DFT results

Zr3Se4 (space group C2/m); PET-MAD-S 1.6 (machine-learned potential) (remark: without LO-TO splitting); highest zone-center phonon 257 cm-1
SnCoCdO4 (space group Imma); r2SCAN+U; energy above hull 0.0 meV/atom; density 6.56 g/cm³; formation energy with spin-orbit coupling -1.601 eV/atom